Calculations on In2 N3 Ti5(01-15) surface (R-3m) with r2SCAN yield a work function of 3.81 eV. Calculations on BaZnCl4 (Pnna) with r2SCAN+rVV10 yield a field gradient Vzz (Ba) of -1.87 ×10²¹ V/m², a field gradient's asymmetry (Ba) of 0.79, a quadrupole coupling size (Ba) of 10.7 MHz, a highest NQR line (Ba) of 5.87 MHz, a field gradient Vzz (Zn) of -1.61 ×10²¹ V/m² and a field gradient's asymmetry (Zn) of 0.26. With HSE06, we obtain for As1 Ru1 Ta1 (F-43m) a calculated band gap of 1.33 eV. Calculations on Y2Pd2Zn3 (C2/m) with r2SCAN yield an elastic constant (C44) of 61.4 GPa, an elastic constant (C55) of 38.9 GPa, an elastic constant (C66) of 21.9 GPa, an elastic constant (C15) of 1.4 GPa, an elastic constant (C25) of -3.7 GPa and an elastic constant (C35) of 15.1 GPa. Calculations on As1 Ga1 Pd6 (P4/mmm) with r2SCAN yield a shear modulus of 46.5 GPa, a Young's modulus of 128 GPa, a Poisson ratio of 0.38, a density of 10.9 g/cm³, a hydrostatic bulk modulus of 174 GPa and a universal anisotropy index of 0.82. Calculations on a CaMgC2O6 (10-14) [R-3]/BeS (100) [F-43m] junction with r2SCAN+rVV10 yield a work of separation of 0.898 J/m², a shortest distance across of 1.61 Å and an interface dipole of -1.48 eV. Calculations on AlAsO4 (aluminium arsenate) (F-43m) with PBEsol (remark: without LO-TO splitting) yield a highest zone-center phonon frequency of 1075 cm⁻¹. With r2SCAN with HSE06 band edges, we obtain for interstitial Li in Ga3O3(PO4) (R3m) (in the growth that favours it most) a formation energy with Fermi level in mid gap of 0.19 eV.